DFT results

Compound & Symmetry & Functional & Remark & Result \\
\hline
RuMnTa2 & Fm-3m & revTPSS & - & conventional cell volume 236.2 Å³; number of atoms in the cell 16 \\
Ni2Eu2SiC & Immm & r2SCAN meta-GGA & - & volume of the unit cell (12 atoms) 215.9 Å³ \\
Re3ScN6 & P6_322 & r2SCAN meta-GGA & - & unit cell volume (20 atoms) 225.6 Å³; volume per atom 11.28 Å³ \\
WGe2SiO8 & P3m1 & DFT (PBEsol) & - & volume of the unit cell 264.0 Å³; number of atoms in the cell 12 \\
La4Te3SeS2 & Pm & PET-OMat-S+D3(BJ) (machine-learned potential) & - & conventional cell volume 331.5 Å³; number of atoms in the cell 10 \\
Mn2SSe & P-6m2 & DFT (PBEsol) & - & volume of the unit cell 63.57 Å³; number of formula units Z 1; volume per atom 15.89 Å³ \\
TaSbO5 & Cmcm & DFT (PBEsol) & - & unit cell volume 516.6 Å³; number of atoms in the cell 28 \\
Al5InAs5Sb & Cm & PET-OMat-S (machine-learned potential) & - & volume of the unit cell 612.7 Å³; number of atoms in the cell 24 \\
Cu2AgCo & P2/m & EAM (force field) & - & unit cell volume (4 atoms) 53.25 Å³ \\
ZrCuGeSb & P4/nmm & DFT (PBE) & - & volume of the unit cell (Z = 2) 151.8 Å³ \\
CGeSi10 & Cm & GFN1-xTB (tight binding) & - & cell volume (Z = 2) 484.4 Å³ \\
MgCd3O4 & Amm2 & r2SCAN meta-GGA & - & volume of the unit cell 253.8 Å³; number of formula units Z 2 \\
TiCl3 & P-1 & r2SCAN+U & - & unit cell volume 419.7 Å³; number of formula units Z 4; volume per atom 26.23 Å³ \\
In2PAs & Cm & r2SCAN meta-GGA & - & unit-cell volume 650.0 Å³; number of formula units Z 6 \\
Bi2SrS4 & R-3m & r2SCAN+rVV10 & - & unit cell volume (hexagonal axes) 556.9 Å³; number of formula units Z 3 \\
Ge2SeTe & Pmc2_1 & rev-vdW-DF2 & - & unit-cell volume 209.0 Å³; number of formula units Z 2; volume per atom 26.12 Å³ \\
Ir & - & B3LYP & - & conventional cell volume 58.64 Å³; number of atoms in the cell 4 \\
Th2BiN2 & I4/mmm & DFT (PBEsol) & - & unit-cell volume 225.6 Å³; number of atoms in the cell 10 \\
TaWN2 & P-6m2 & PET-OMAD-S (machine-learned potential) & - & conventional cell volume (4 atoms) 41.48 Å³ \\
BeNa2NF & P6_3/mmc & r2SCAN meta-GGA & - & unit cell volume 105.2 Å³; number of atoms in the cell 10; volume per atom 10.52 Å³ \\
ScYNa2Se2S2 & P2/m & HSE06 hybrid DFT & - & unit-cell volume (8 atoms) 183.6 Å³ \\
NbTi2N3 & C2/m & DFT (PBE) & - & unit cell volume 240.1 Å³; number of formula units Z 4 \\
WNb & Pm-3m & r2SCAN meta-GGA & - & conventional cell volume 33.64 Å³; number of formula units Z 1 \\
AuAgF4 & C2/m & r2SCAN meta-GGA & - & cell volume V 182.5 Å³; number of atoms in the cell 12 \\
PbSnZn2Sb4 & I-4 & r2SCAN+rVV10 & - & conventional cell volume 507.8 Å³; number of atoms in the cell 16 \\
cubic perovskite FeSrO3 & - & SevenNet-0 (machine-learned potential) & - & conventional cell volume 59.97 Å³; number of formula units Z 1 \\
RuCo4Rh3 & Cm & DFT (PBEsol) & - & unit cell volume 191.3 Å³; number of formula units Z 2 \\
Ni2PdCu2 & I4/mmm & r2SCAN meta-GGA & - & unit cell volume 118.4 Å³; number of atoms in the cell 10 \\
TaAlO4 & C2/c & MACE-MPA-0 (machine-learned potential) & doubtful & cell volume V 238.7 Å³; number of formula units Z 4 \\
GaSrN & P4/nmm & r2SCAN meta-GGA & - & unit cell volume 112.2 Å³; number of formula units Z 2 \\
SnZnAc2 & Fm-3m & r2SCAN meta-GGA & - & volume of the unit cell (16 atoms) 518.5 Å³; volume per atom 32.40 Å³ \\
FeF4 & P2_1/c & r2SCAN+U & - & unit-cell volume (10 atoms) 125.1 Å³; volume per atom 12.51 Å³ \\